Calculated properties

compound	space group	method	result
Ca2GeBr6	P-31m	r2SCAN+rVV10	highest phonon frequency 253 cm-1; highest longitudinal phonon frequency at gamma 245 cm-1; mean phonon frequency 116 cm-1; Debye temperature of the mean phonon frequency 222 K; widest phonon gap 20 cm-1; zero point energy 21.6 meV/atom
orthorhombic Ca3IrN3	Cmcm, orthorhombic	DFT-r2SCAN	highest phonon frequency 764 cm-1; mean phonon frequency 295 cm-1; Debye temperature of the mean phonon frequency 566 K; widest phonon gap 139 cm-1; zero point energy 54.9 meV/atom; isochoric specific heat at 298 K 0.407 J/(g K)